Q: What does DFT (r2SCAN) give for Sn 3d in fluorite-type PtSn$_{2}$ (reference: white tin, in space group 141)?
A: The binding energy E$_{B}$ (E$_{F}$ = 0) is 485.29 eV, the binding energy shift ΔE$_{B}$ is 0.39 eV, the initial-state core-level shift is 0.33 eV and the core-hole screening contribution to the binding energy shift is 0.06 eV.